Calculated properties

crystal, space group, functional, result
HgGa3, "R-3m, No. 166", r²SCAN+rVV10, conventional cell volume (hexagonal axes) 463.9 Å³; number of formula units Z 6; volume per atom 19.33 Å³
rock-salt ScN, Fm-3m, LDA, unit cell volume (Z = 4) 86.99 Å³; volume per atom 10.87 Å³
MoSSe, "Pnma, No. 62", r²SCAN, volume of the conventional unit cell (Z = 4) 212.7 Å³; volume per atom 17.72 Å³
yttrium platinum borocarbide (YPt2B2C), "I4/mmm, No. 139", r²SCAN, unit cell volume 154.2 Å³; number of atoms in the cell 12; volume per atom 12.85 Å³
Er2Co3Si5, "Ibam, No. 72", GGA-PBE, unit-cell volume 586.0 Å³; number of atoms in the cell 40
SrAg2SnGe, "Imm2, No. 44", GGA-PBEsol, unit cell volume (10 atoms) 225.6 Å³
ordered Cd0.5Zn0.5Te, "Pna21, No. 33", HSE06+D3, unit-cell volume 485.8 Å³; number of atoms in the cell 16; volume per atom 30.36 Å³
Sr2PbFeO6, "P21/c, No. 14", r²SCAN+rVV10, unit cell volume 260.2 Å³; number of atoms in the cell 20; volume per atom 13.01 Å³
ThB2C, Pmma, r²SCAN+rVV10, cell volume (Z = 2) 98.88 Å³
PbHfSe3, "Pm-3m, No. 221", HSE, unit cell volume 137.1 Å³; number of atoms in the cell 5
AuRhCu2, P4/mmm, r²SCAN, cell volume V 54.15 Å³; number of atoms in the cell 4
Bi2Se2IBr, "Pm, No. 6", r²SCAN+D3(BJ), volume of the conventional unit cell (6 atoms) 204.1 Å³; volume per atom 34.01 Å³
LaLuB4C4, "P4/m, No. 83", PET-OMat-S (machine-learned potential), volume of the unit cell (Z = 1) 107.1 Å³
BaPdO3, "P63mc, No. 186", r²SCAN, unit cell volume 150.9 Å³; number of formula units Z 2
Rb2NaInCl4, "P2/m, No. 10", HSEsol, cell volume 247.1 Å³; number of atoms in the cell 8
Zn11SnMo12O48, "C2, No. 5", r²SCANh, unit cell volume 1568 Å³; number of formula units Z 2
AgScSe2, P-3m1, r²SCAN, unit cell volume 87.28 Å³; number of atoms in the cell 4
ZnCo2F6, "Immm, No. 71", r²SCAN+rVV10, cell volume V 182.2 Å³; number of atoms in the cell 18
CaTbInBr6, "P-31c, No. 163", r²SCAN+rVV10, cell volume V (Z = 2) 637.2 Å³
ZnTiSb2O6, R3, r²SCAN+rVV10, cell volume V (hexagonal axes) 395.1 Å³; number of atoms in the cell 30
Li2CdPb, Fm-3m, r²SCAN, unit cell volume (Z = 4) 314.1 Å³
PtPd2, "I4/mmm, No. 139", GGA-PBEsol, cell volume V (6 atoms) 88.00 Å³
BaSrCa2O4, "Cmmm, No. 65", r²SCAN, unit-cell volume 267.9 Å³; number of formula units Z 2
InGaP2, "Pmmn, No. 59", PET-OMat-S (machine-learned potential), unit-cell volume 153.5 Å³; number of formula units Z 2
ordered In1.5Al0.5Se3, "R3, No. 146", SevenNet-0 (machine-learned potential), "unit cell volume (hexagonal axes, 30 atoms) 759.9 Å³; volume per atom 25.33 Å³"
Rb3La2ScTe6, "C2/m, No. 12", r²SCAN+rVV10, unit-cell volume (Z = 2) 917.3 Å³
SrPdCu4, "P-6m2, No. 187", HSE, unit-cell volume (Z = 1) 101.1 Å³
InScGaAlS6, R3, GGA-PBEsol, "conventional cell volume (hexagonal axes, Z = 3) 581.1 Å³"
Mo3Pt5, "Pmm2, No. 25", PET-OMat-S (machine-learned potential), unit cell volume 124.2 Å³; number of formula units Z 1
Rh2GaSi2, "C2/m, No. 12", HSE, conventional cell volume (10 atoms) 144.5 Å³
ZrRhAs, "F-43m, No. 216", r²SCAN, unit cell volume (12 atoms) 224.2 Å³
Cu3MnRh4O9, "P-6m2, No. 187", r²SCAN+U, cell volume V (17 atoms) 195.7 Å³; volume per atom 11.51 Å³